sulvanite Cu3NbS4 (space group P-43m), Cu on Nb's site; r2SCAN with HSE06 band edges; number of unpaired electrons (q = +1): 1; number of unpaired electrons (q = 0): 2; number of unpaired electrons (q = -1): 3; number of unpaired electrons (q = -2): 2
BaB3C2N(0 1 0) surface (space group Pmma); r²SCAN; surface energy per unit area: 0.70 J/m2
Mg3HgTe4 (space group P-43m), (100) surface, ending in half a plane of Mg over 2 Te; r2SCAN+rVV10; surface energy per unit area: 0.57 J/m2
MnGaIrO6 (space group C2/c), 600 K; r2SCAN+U; lattice thermal conductivity κL of an individual 100 nm crystallite along the a axis: 3.6 W/(m·K); b-axis κph within one 100 nm crystallite: 3.9 W/(m·K); c-axis κph within one 100 nm crystallite: 2.9 W/(m·K)